DFT results

At the r2SCAN+rVV10 level, natroaphthitalite (KNa3(SO4)2) shows a volume of the conventional unit cell of 178.2 Å³ and a number of formula units Z of 1. At the r2SCAN+U+rVV10 level, the iron oxide Fe21O23 [P1] shows a volume of the conventional unit cell of 455.0 Å³ and a number of atoms in the cell of 44. At the DFT (PBE) level, Cd3Zn intermetallic [Pm-3m] shows a volume of the conventional unit cell of 84.12 Å³ and a number of formula units Z of 1. According to PET-OMat-S (machine-learned potential), the tungsten titanium iridium oxide WTi2IrO8 [Cmm2] has a volume of the conventional unit cell of 268.4 Å³ and a number of formula units Z of 2. At the r2SCAN+U level, cobalt(III) oxyhydroxide [R-3m] shows a volume of the conventional unit cell (hexagonal axes) of 91.08 Å³ and a number of atoms in the cell of 12. At the r2SCAN meta-GGA level, BaMg6Ag3Au intermetallic [P-6m2] shows a volume of the conventional unit cell of 246.4 Å³, a number of formula units Z of 1 and a volume per atom of 22.40 Å³. According to SevenNet-l3i5 (machine-learned potential), the lithium cobalt arsenide LiCoAs [P4/nmm] has a volume of the conventional unit cell of 86.39 Å³, a number of atoms in the cell of 6 and a volume per atom of 14.40 Å³. At the DFT-LDA level, orthorhombic indium(II) sulfide shows a volume of the conventional unit cell of 176.3 Å³, a number of atoms in the cell of 8 and a volume per atom of 22.04 Å³. At the SevenNet-0 (machine-learned potential) level, Ga4Al2P3Sb3 [P-4m2] shows a volume of the conventional unit cell (Z = 1) of 298.1 Å³ and a volume per atom of 24.85 Å³. According to PET-OMat-S (machine-learned potential), MoAu4 intermetallic [C2/m] has a volume of the conventional unit cell of 174.5 Å³ and a number of atoms in the cell of 10. At the MACE-MPA-0 (machine-learned potential) level, Pb2GeO4 [I4/mmm] shows a volume of the conventional unit cell of 199.9 Å³ and a number of formula units Z of 2. According to r2SCAN meta-GGA, Mn4FeAl5 intermetallic [P4/mmm] has a volume of the conventional unit cell of 136.7 Å³ and a number of atoms in the cell of 10. According to DFT (PBEsol), VMnIrNi intermetallic [Pmmm] (remark: doubtful) has a volume of the conventional unit cell (Z = 1) of 48.03 Å³ and a volume per atom of 12.01 Å³. According to DFT (PBEsol), CrWF6 [R-3] (remark: doubtful) has a volume of the conventional unit cell (hexagonal axes) of 326.3 Å³ and a number of formula units Z of 3. According to BLYP, MgZrRu4 intermetallic [F-43m] has a volume of the conventional unit cell of 408.0 Å³ and a number of formula units Z of 4. According to r2SCAN meta-GGA, HfAu4Al2 intermetallic [R-3m] has a volume of the conventional unit cell (hexagonal axes) of 381.1 Å³, a number of atoms in the cell of 21 and a volume per atom of 18.15 Å³. At the r2SCAN meta-GGA level, the iron nickel germanide Fe3Ni12Ge [Im-3m] shows a volume of the conventional unit cell of 349.4 Å³ and a number of formula units Z of 2. According to r2SCAN meta-GGA, SrPtIn5 intermetallic [P4/mmm] has a volume of the conventional unit cell (7 atoms) of 174.0 Å³ and a volume per atom of 24.86 Å³. At the r2SCAN meta-GGA level, beta-iron monoboride [Pnma] shows a volume of the conventional unit cell of 65.04 Å³ and a number of formula units Z of 4. At the optB88-vdW level, the cadmium zinc selenide CdZn4Se5 [I-4m2] shows a volume of the conventional unit cell (20 atoms) of 499.8 Å³. According to r2SCAN meta-GGA, epsilon-tantalum(III) nitride [P-62m] has a volume of the conventional unit cell of 68.48 Å³ and a number of atoms in the cell of 6. At the PET-MAD-S 1.6 (machine-learned potential) level, caesium lead bromide [I4/mcm] shows a volume of the conventional unit cell (Z = 4) of 812.9 Å³. At the r2SCAN+rVV10 level, Pd4SnSi [Pmc21] shows a volume of the conventional unit cell of 188.3 Å³ and a number of formula units Z of 2. According to r2SCAN meta-GGA, SrAu2Ga intermetallic [R-3m] has a volume of the conventional unit cell (hexagonal axes, Z = 3) of 284.7 Å³.